DFT results

CmOAt (P4/nmm, tetragonal) | r2SCAN+rVV10 | electron DOS mass m_de 3.5 m₀ | 300 K effective density of conduction-band states N_C 1.6e+20 cm⁻³ | spacing of the two lowest conduction bands in the spin channel of the CBM 0.03 eV | effective mass of a hole (m*_h) 0.74 m₀ | m_dh* 5.2 m₀ | N_v at 300 K 3e+20 cm⁻³
Sr4Al3Sn (Pmm2, orthorhombic) | r2SCAN | NN Al–Al separation 2.65 angstrom | closest Al–Sn contact distance 2.81 angstrom | closest Sr–Al contact distance 3.42 angstrom | closest Sr–Sn contact distance 3.47 angstrom